Chevrel-type NpMo6Se8 / r2SCAN / volume of the conventional unit cell (hexagonal axes) 940.1 Å³ / number of formula units Z 3 / volume per atom 20.89 Å³
Cs2PtCl3F3 [#42] / PBEsol / volume of the conventional unit cell 922.5 Å³ / number of atoms in the cell 36 / volume per atom 25.62 Å³
Ti2WAl5 [#25] / EAM (force field) / volume of the conventional unit cell 137.3 Å³ / number of formula units Z 1
CuGaCl4 [#112] / r2SCAN / volume of the conventional unit cell (Z = 2) 299.0 Å³
Pd4Pt2Ge3 [#38] / HSE06 / volume of the conventional unit cell (Z = 2) 271.8 Å³
LiGeAs [#166] / r2SCAN+rVV10 / volume of the conventional unit cell (hexagonal axes, Z = 6) 336.1 Å³ / volume per atom 18.67 Å³
2H-lanthanum dibromide / PBE+D3(BJ) / volume of the conventional unit cell (6 atoms) 196.7 Å³
Rb2Zr3Te6 [C2/m] / r2SCAN+rVV10 / volume of the conventional unit cell 761.9 Å³ / number of formula units Z 2 / volume per atom 34.63 Å³